Sc2TiO5 (Cmc21) by r²SCAN -> density 3.62 g/cm³, cohesive energy 7.03 eV/atom
Pr2Ir2O7 (Fd-3m) by r²SCAN -> states at the Fermi level per eV per atom of its element (Pr 5d) 0.048, states at the Fermi level per eV per atom of its element (Ir 5d) 1.20, states at the Fermi level per eV per atom of its element (O 2p) 0.19
InSiTe3 (C2/m) by r2SCAN with spin–orbit coupling (remark: The undoped crystal's own electrons and holes change the coefficient by 10 μV/K or more up to 10¹⁸ per cm³ at 600 K and up to 10¹⁹ at 900 K, and the second set's often at heavier doping and lower temperature too. Those values, of which some even have their sign reversed, hang on the gap, and on giving electrons and holes the same relaxation time. r2SCAN usually makes a gap too narrow. HSE06 gives these bands a gap of 0.91 eV) -> undoped conductivity over relaxation time (best conducting, 600 K) 0.016 ×10¹⁸ per Ω m s, undoped conductivity over relaxation time (best conducting, 900 K) 0.25 ×10¹⁸ per Ω m s, undoped conductivity over relaxation time (second, 600 K) 0.012 ×10¹⁸ per Ω m s, undoped conductivity over relaxation time (second, 900 K) 0.18 ×10¹⁸ per Ω m s, undoped conductivity over relaxation time (third, 600 K) 0.0072 ×10¹⁸ per Ω m s, undoped conductivity over relaxation time (third, 900 K) 0.13 ×10¹⁸ per Ω m s
SrBi3CuS6 (Pmc21) by HSE -> computed band gap 1.50 eV
EuPd2P2 (I4/mmm), (103) surface, ending in Pd over P by r²SCAN -> moment within spheres of topmost atoms (Eu) 6.74 μB
Na2MgSiO4 (Pc) by r²SCAN -> distance to the next valence band 0.01 eV
Ta4V2Ge5 (Ibam) by r2SCAN+rVV10 (remark: doubtful: it includes the strain energy of another functional's geometry) -> formation energy -0.38 eV per atom
HfTiGe2O8 (I-4), superlattice with 1/1 periodicity by GGA-PBEsol (remark: doubtful) -> mean electron effective mass 5.56 electron masses
strontium bismuth tantalate (SrBi2Ta2O9) (Aea2), (100) slab, a half layer of O termination above SrBi2Ta2O3, from the bulk band edges by HSE -> surface electron affinity 4.07 eV [measured: SrBi2Ta2O9 (Cmc21): surface electron affinity 3.4 eV (film, XPS)]
MgFe6Ge4 (R-3m), (10-11) surface, 8.4 Å film by MACE-MPA-0 (machine-learned potential) -> surface energy 1.35 J/m²
monoclinic ZrO2 (P21/c), Ge on Zr's site next to Ti on Zr's site by HSE (remark: the host may rearrange around Ge_Zr–Ti_Zr(+2); the host may rearrange around Ti_Zr(+2)) -> binding energy (positive if they attract) (Fermi level at the host's own trapped hole's level) 0.26 eV
Hf3Au (Pm-3n) by r²SCAN -> computed band gap with spin-orbit coupling 0.00 eV
Ag4Cu (R-3m) by GGA-PBEsol -> volume 15.7 Å³ per atom
Sr2TiO3F2 (P4/nmm), V_{Ti} defect by r2SCAN with HSE06 band edges -> zero phonon line (hole capture at charge -3) 2.13 eV, relaxation energy (hole capture at charge -3) 2.42 eV
Ba6SeS3Br2 (C2/m) by r2SCAN+rVV10 -> shear modulus 21.5 GPa, Young's modulus 55.0 GPa, Poisson ratio 0.28, density 4.75 g/cm³, hydrostatic bulk modulus 41.0 GPa, universal anisotropy index 2.3
full-Heusler Ni2HfSn (Fm-3m) by r²SCAN -> superconducting temperature at other mu star (0.10) 1.6 K, superconducting temperature at other mu star (0.16) 0.53 K